DFT results

When orthorhombic Cu1 O3 Si1 (#62) is calculated with r²SCAN+U, the net moment per formula unit is 0.00 μB. We ran r²SCAN+U+rVV10 on cubic Ni2 O4 Si1 (#227) and found that its net moment per formula unit is 0.00 μB. When triclinic In1 S3 Si1 (#1) is calculated with r²SCAN+rVV10, the net moment per formula unit is 0.00 μB. We ran PBE+U on CuCoMnF6 (P-31c) (remark: another spin order may be lower) and found that its net moment per formula unit is 1.00 μB. When Ti4InAlN2 (P-3m1) is calculated with r²SCAN+rVV10, the net moment per formula unit is 0.00 μB. We ran DFT-r2SCAN on monoclinic As1 Cu1 Na2 S4 (#5) and found that its net moment per formula unit is 0.00 μB. We ran optB88-vdW on orthorhombic Cl3 F1 K2 V1 (#71) (remark: not the ground state) and found that its net moment per formula unit is 3.00 μB. When ε-Ag2V4O11 is calculated with r²SCAN+U, the net moment per formula unit is 0.00 μB. We ran DFT-r2SCAN on monoclinic Al1 Cr3 Fe5 N1 Ni3 O15 (#8) and found that its net moment per formula unit is 10.00 μB. When rhombohedral magnesium molybdenum oxide Mg3MoO6 (#148) is calculated with DFT-HSE06, the net moment per formula unit is 0.00 μB. When tetragonal tantalum iron germanide Ta4Fe5Ge (#123) is calculated with DFT-PBEsol (remark: another spin order may be lower), the net moment per formula unit is 3.77 μB. When orthorhombic La-Co-Ni-Pt compound La2Co2NiPt (#44) is calculated with GAM (remark: another spin order may be lower), the net moment per formula unit is 2.18 μB. When hexagonal zirconium indium carbide Zr4InC3 (#194) is calculated with DFT-r2SCAN, the net moment per formula unit is 0.00 μB. We ran WC on tetragonal Sc-Nb-Fe compound ScNb4Fe5 (#123) (remark: another spin order may be lower) and found that its net moment per formula unit is 2.92 μB. When η6-Cu5Sn4 (C2) is calculated with MS2, the net moment per formula unit is 0.00 μB. When rhombohedral iron chromium oxide FeCrO3 (#161) is calculated with r²SCAN+U, the net moment per formula unit is 0.00 μB. We ran optPBE-vdW on CeOBiS2 (P4/nmm) and found that its net moment per formula unit is 0.71 μB. We ran WC on cubic Mn-Al compound MnAl (#221) (remark: another spin order may be lower) and found that its net moment per formula unit is 1.87 μB. We ran r²SCAN+rVV10 on rhombohedral Cu1 In1 P2 Se6 (#148) and found that its net moment per formula unit is 0.00 μB. When orthorhombic Tm-Fe-Al compound TmFe2Al (#51) is calculated with DFT-r2SCAN (remark: 4f moments left out; the magnetic order is undecided), the net moment per formula unit is 4.25 μB. We ran DFT-r2SCAN on CdTiO3 (Pmc21) and found that its net moment per formula unit is 0.00 μB. We ran DFT-r2SCAN on hexagonal Sr-Cu compound SrCu2 (#191) and found that its net moment per formula unit is 0.00 μB. When ZrB (Cmcm) is calculated with DFT-r2SCAN (remark: the magnetic order is undecided), the net moment per formula unit is 0.2 μB. When cubic molybdenum cobalt silicide MoCoSi (#216) is calculated with DFT (LDA), the net moment per formula unit is 0.00 μB.